{"compound": "F-43m TiCoSb (110) on a P4/nmm ThOS (001) substrate", "method": "r2SCAN+rVV10", "work of separation [J/m²]": 1.33, "shortest distance across [Å]": 2.21}
{"compound": "P4/mbm Hf3Ge2 (110) on a F-43m BN (110) substrate", "method": "r2SCAN+rVV10", "remark": "this method failed a lab check: work of separation", "work of separation [J/m²]": 2.39}